DFT results

crystal	space group	theory	remark	result
CrTi₂SiC₄	P3m1	r2SCAN	another spin order may be lower	total spin moment 2.0 μB/formula unit
RbMnNpO₆	P312	r²SCAN+U	-	magnetic moment 3.00 μB/formula unit
ReWCr₁₀	C2/m	optB88-vdW	doubtful: the run may have ended in a false, metastable or unconverged electronic or spin state	magnetic moment 0.00 μB/formula unit
Cs₉SbTe₃	Pm-3m	r²SCAN+rVV10	-	net magnetic moment 0.00 μB/formula unit
Nd2Ni2GeSi	P-6m2	HSE06	another spin order may be lower	net moment 6.60 μB/formula unit
Al48Ge11O94(CO2)	C2/m	r2SCAN	-	net moment 0.00 μB/formula unit
InGeTe	R-3m	r²SCAN+rVV10	-	total spin moment 0.00 μB/formula unit
Pr₂MoB₂O₉	P-1	r²SCAN+rVV10	4f moments left out	magnetic moment 0.00 μB per formula unit
RbPbGaO₄	I-4	HSE06	-	total spin moment 0.00 μB/formula unit
Ca4GdO(BO3)3	Cm	B3LYP	in its own antiferromagnetic order	total magnetization per formula unit 0.00 μB
KMg4(PO4)3	Pnnm	r2SCAN	-	total magnetic moment 0.00 μB/formula unit
AgFe₂Cl₇	C2/c	r²SCAN+U+rVV10	-	magnetic moment 0.00 μB per formula unit